Crystal  Space group  System  Functional  Remark  Result
Pb6SnSe7  R-3m, No. 166  -  HISS  -  computed electronic band gap 0.7 eV
CsGdCdO3  Cmcm, No. 63  -  HSE06  -  computed electronic band gap 3.5 eV
BeSnAsP  I212121, No. 24  Al replacing Be (Al_Be), at the defect's most favorable μ limit  r2SCAN with HSE06 band edges  -  formation energy (EF = Eg/2) 0.49 eV
TbBi2O4Br  P4/mmm  Tb on Bi's site, in the growth that favours it most  r2SCAN with HSE06 band edges  further charges may be stable  formation energy (EF = Eg/2) 0.15 eV